{"formula": "monoclinic Ca₂VPtO₆", "sg": "C2/m", "xc": "GGA-PBEsol", "cell volume V [Å³]": 217.6, "number of atoms in the cell": 20}
{"formula": "Rb2Cu3(SeO3)4", "sg": "P-1", "xc": "r2SCAN+U", "volume of the unit cell [Å³]": 328.7, "number of atoms in the cell": 21, "volume per atom [Å³]": 15.65}
{"formula": "L12 TiCo₃", "xc": "SOGGA11", "volume of the unit cell [Å³]": 49.21, "number of atoms in the cell": 4}
{"formula": "monoclinic Sc₂NiGe", "sg": "P2₁/m", "xc": "r²SCAN", "volume of the conventional unit cell [Å³]": 142.6, "number of atoms in the cell": 8}
{"formula": "Ta3Ag", "sg": "Pm-3n", "xc": "DFT-LDA", "cell volume [Å³]": 135.4, "number of formula units Z": 2, "volume per atom [Å³]": 16.93}
{"formula": "rhombohedral Sr₂₄Ca₇MnO₃₂", "sg": "R3m", "xc": "PBE0", "volume of the unit cell (hexagonal axes) [Å³]": 3145, "number of formula units Z": 3}
{"formula": "orthorhombic CdBe₂Te₃", "sg": "Cmc2₁", "xc": "r²SCAN", "cell volume V [Å³]": 628.3, "number of atoms in the cell": 24}
{"formula": "cubic strontium iodide (SrI₂)", "sg": "Fm-3m", "xc": "r²SCAN", "unit cell volume [Å³]": 519.6, "number of atoms in the cell": 12}
{"formula": "MoVN2", "sg": "P-6m2", "xc": "optB86b-vdW", "unit-cell volume (Z = 1) [Å³]": 37.08, "volume per atom [Å³]": 9.270}
{"formula": "monoclinic CaHgAs", "sg": "C2/m", "xc": "MACE-MPA-0 (machine-learned potential)", "conventional cell volume [Å³]": 317.5, "number of atoms in the cell": 12, "volume per atom [Å³]": 26.46}
{"formula": "tetragonal Sc₂InAlN₄", "sg": "P4mm", "xc": "r²SCAN", "volume of the conventional unit cell [Å³]": 88.48, "number of atoms in the cell": 8}
{"formula": "rhombohedral CrV(BO₃)₂", "sg": "R-3", "xc": "HSE", "unit cell volume (hexagonal axes) [Å³]": 263.1, "number of formula units Z": 3, "volume per atom [Å³]": 8.770}
{"formula": "tetragonal ScMn₂Si₂", "sg": "I4/mmm", "xc": "r²SCAN", "remark": "doubtful", "unit cell volume (10 atoms) [Å³]": 147.0, "volume per atom [Å³]": 14.70}
{"formula": "rhombohedral SbSiTe₃", "sg": "R-3", "xc": "HSE06+D3", "volume of the conventional unit cell (hexagonal axes) [Å³]": 894.0, "number of atoms in the cell": 30, "volume per atom [Å³]": 29.80}
{"formula": "Bi2CdSe4", "sg": "Fd-3m", "xc": "r2SCAN+rVV10", "cell volume (56 atoms) [Å³]": 1683}
{"formula": "tetragonal Li₂PbGeS₄", "sg": "I-4", "xc": "GGA-PBEsol", "unit cell volume [Å³]": 379.9, "number of atoms in the cell": 16}
{"formula": "rhombohedral CuMnNiGeO₆", "sg": "R3", "xc": "r²SCAN", "remark": "not the ground state", "cell volume (hexagonal axes) [Å³]": 287.9, "number of formula units Z": 3}
{"formula": "K2CaMgF6", "sg": "Fm-3m", "xc": "PET-MAD-S 1.6 (machine-learned potential)", "unit cell volume (40 atoms) [Å³]": 586.3, "volume per atom [Å³]": 14.66}
{"formula": "monoclinic Rb₂Au₂I₅Cl", "sg": "Cm", "xc": "DFT-LDA", "unit cell volume [Å³]": 694.9, "number of formula units Z": 2}
{"formula": "tetragonal BaRh₂Ge₂", "sg": "I4/mmm", "xc": "BEEF-vdW", "unit-cell volume (10 atoms) [Å³]": 218.4, "volume per atom [Å³]": 21.84}
{"formula": "full-Heusler Mn₂VAl", "xc": "revTPSS", "unit cell volume [Å³]": 191.4, "number of atoms in the cell": 16, "volume per atom [Å³]": 11.96}
{"formula": "trigonal ordered Cd₀.₁₂₅Zn₀.₈₇₅O", "sg": "P3m1", "xc": "PET-MAD-S 1.6+D3(BJ) (machine-learned potential)", "unit cell volume (16 atoms) [Å³]": 194.6}
{"formula": "monoclinic RbKAgAs", "sg": "P2₁/m", "xc": "optB86b-vdW", "unit cell volume (8 atoms) [Å³]": 245.9}
{"formula": "tetragonal yttrium tantalate (YTaO₄)", "sg": "I-4m2", "xc": "r²SCAN", "volume of the conventional unit cell (12 atoms) [Å³]": 176.5}
{"formula": "hexagonal SrZnSn", "sg": "P-6m2", "xc": "HSE", "volume of the conventional unit cell [Å³]": 87.08, "number of formula units Z": 1}
{"formula": "tetragonal Y₂Zn₂Al", "sg": "P4/mbm", "xc": "r²SCAN", "cell volume (Z = 2) [Å³]": 216.4}
{"formula": "CeEr3S6", "sg": "P21/m", "xc": "r²SCAN", "conventional cell volume [Å³]": 465.2, "number of formula units Z": 2, "volume per atom [Å³]": 23.26}
{"formula": "cubic CuGaGe", "sg": "F-43m", "xc": "GGA-PBEsol", "volume of the conventional unit cell [Å³]": 193.9, "number of atoms in the cell": 12, "volume per atom [Å³]": 16.15}
{"formula": "trigonal AlAsSiS", "sg": "P3m1", "xc": "r2SCAN+rVV10", "cell volume V [Å³]": 90.24, "number of atoms in the cell": 4}
{"formula": "cubic WAl", "sg": "Fd-3m", "xc": "r2SCAN+D3(BJ)-ATM", "cell volume V [Å³]": 238.6, "number of atoms in the cell": 16}
{"formula": "orthorhombic Ga₂SSe₂", "sg": "Imm2", "xc": "r2SCAN+D4", "unit cell volume (Z = 2) [Å³]": 237.4}
{"formula": "monoclinic In₂C₃N₆", "sg": "C2/m", "xc": "rVV10", "unit cell volume (22 atoms) [Å³]": 264.3}